Calculated properties

With r²SCAN with HSE06 band edges, we obtain for a crystalline Nb gate electrode on amorphous ZrO2, with 7 interfacial O atoms per nm² (remark: a learned potential made the glass; doubtful) a hole barrier of 3.813 eV.